Simulation summary

| Crystal | Symmetry | Functional | Result |
|---|---|---|---|
| hafnium ruthenium aluminum silicide (Hf3RuAl3Si2) | #189 | r²SCAN | Hf magnetic moment 0.05 μB |
| scandium cobalt nickel carbide (ScCoNi2C) | #123 | r²SCAN | Sc magnetic moment -0.11 μB; Co magnetic moment 1.38 μB; Ni magnetic moment 0.26 μB; C magnetic moment 0.08 μB |